| compound | symmetry | functional | result |
|---|---|---|---|
| vanthoffite-type Na6Fe(SO4)4 | - | r2SCAN+rVV10 | density 2.95 g/cm³; energy above competing phases 5 meV/atom; cohesive energy 4.48 eV/atom |
| orthorhombic MnNi6Zn2 | Fmmm | r2SCAN | magnetisation 0.73 T; spin polarisation at Fermi level -50 % |